Simulation summary

formula  symmetry  theory  remark  result
HfMnAu4  C2/m  r2SCAN  -  volume of the unit cell (12 atoms) 212.5 Å³
BiCl6CuNa2  R3  r2SCAN  -  volume of the conventional unit cell (hexagonal axes) 778.2 Å³; number of atoms in the cell 30; volume per atom 25.94 Å³
Al2PtSrZn  I4mm  r2SCAN  -  cell volume 202.7 Å³; number of formula units Z 2
Co2O6SbSc  R3  HISS  not the ground state  conventional cell volume (hexagonal axes) 327.8 Å³; number of formula units Z 3
LiScBr4  P2  r2SCAN+rVV10  -  conventional cell volume (12 atoms) 316.8 Å³; volume per atom 26.40 Å³
HfO8Ti2Zr  P-4m2  SevenNet-l3i5 (machine-learned potential)  -  unit-cell volume 129.7 Å³; number of formula units Z 1
SnSrTi2O6  P4/mmm  MACE-MPA-0+D3(BJ) (machine-learned potential)  -  unit cell volume (10 atoms) 120.8 Å³
K3O4V  P213  r2SCAN  -  volume of the conventional unit cell (Z = 4) 565.1 Å³; volume per atom 17.66 Å³
CsF5Ti  C2/m  r2SCAN  -  cell volume 242.1 Å³; number of formula units Z 2
AuPdSn8  C222  PET-OMat-S (machine-learned potential)  -  volume of the conventional unit cell (20 atoms) 514.0 Å³
BaISbSr  R3m  SevenNet-0 (machine-learned potential)  -  volume of the conventional unit cell (hexagonal axes, Z = 3) 521.5 Å³
HfNb2C2  Immm  MS1  -  conventional cell volume 137.6 Å³; number of formula units Z 2